Computed values

* PdNi8S8 in Fm-3m: DFT-r2SCAN net moment 0.00 μB/formula unit
* RuInO3 in C2/c: DFT-r2SCAN magnetic moment per formula unit 0.00 μB
* Mn3CaGe in Pm: DFT-r2SCAN total spin moment 0.00 μB/formula unit
* SrPd2Si2 in I4/mmm: DFT-PBEsol magnetic moment per formula unit 0.00 μB